DFT results

## IGZO (ZnInGaO4) (R3m), nitrogen in an interstitial position
r2SCAN with HSE06 band edges results
remark: further charges may be stable
no-phonon line energy for electron trapping by the defect in charge state +3: 1.68 eV

## AgCuCdSiTe4 (I-4)
HSE06 results
theoretical smallest direct band-gap energy E_g,dir: 1.49 eV
theoretical E_g^SOC: 1.28 eV
calculated density: 5.70 g/cm^3
energy relative to competing phases: -5 meV atom⁻¹

## RbSrBiCl6 (P-31c)
r2SCAN+rVV10 results
m_e*: 6.00 m₀

## CuMnS2 (Pmma)
r²SCAN results
L* (CIELAB colour): 59
CIE 1976 a* coordinate: 0.00
CIE 1976 b* coordinate: -2
CIE 1976 a,b chroma: 2

## Mn2VO9 (P21)
r2SCAN+U+rVV10 results
magnetization M: 0.00 μ_B/atom

## SrLaFeSnO6 (Pc)
r2SCAN+U results
average on-site force constant of Sr: 120 N/m
average on-site force constant of La: 173 N/m
average on-site force constant of Fe: 228 N/m
average on-site force constant of Sn: 438 N/m
average on-site force constant of O: 167 N/m

## RhZnGe (I4/mmm)
r²SCAN results
plasma frequency: 3.43 eV
RMS Fermi velocity: 4.03 ×10⁵ m/s
bulk resistivity × electron mean free path: 18.7 ×10⁻¹⁶ Ω m²
plasma frequency along the direction where it is lowest: 2.02 eV
ω_p,max: 3.95 eV
product of bulk resistivity and mean free path (ρ_0λ) along the optimal axis: 14.2 ×10⁻¹⁶ Ω m²

## C49 ZrSi2(021)/orthorhombic InVO4(001)
r2SCAN+rVV10 results
shortest distance across the interface: 1.68 Å
interface dipole: 0.80 eV